DFT results

Formula	Symmetry	Method	Result
CaGd₂Mg₂Si₃O₁₂	I4₁/acd	an estimate of Ce³⁺'s light (r2SCAN+U ΔSCF and a learned potential's force constants)	estimated Stokes shift of Ce³⁺ 0.35 eV; estimated width of each of Ce³⁺'s two emission bands at 300 K 260 meV
Zn₂Ga₃	C2/m	r2SCAN	electrons per atom (filled shells, Zn 3d) 10; band centre from the Fermi level (filled shells, Zn 3d) -7.90 eV; electrons per atom (filled shells, Ga 4s) 1.3; band centre from the Fermi level (filled shells, Ga 4s) -5.86 eV; electrons per atom (filled shells, Ga 4p) 2.3; band centre from the Fermi level (filled shells, Ga 4p) -4.45 eV
Y₂MnO₂Se₂	P-4m2	r2SCAN	Neel temperature 189 K; mean field temperature 503 K; Curie Weiss temperature -559 K; magnon bandwidth 53 meV; fastest magnon speed 21 km/s
CuZnF4	C2/c	r2SCAN	energy above hull 34 meV/atom; cohesive energy 3.66 eV/atom; density 4.99 g/cm³